Calculated properties

Ba5Pd2Bi (No. 140) / DFT (r2SCAN) / total spin magnetization with SOC 0.49 μB per formula unit
SrMg8Ir4 (No. 139) / SCAN+rVV10 / density of states within about 0.4 eV of the Fermi energy 0.655 states/eV per atom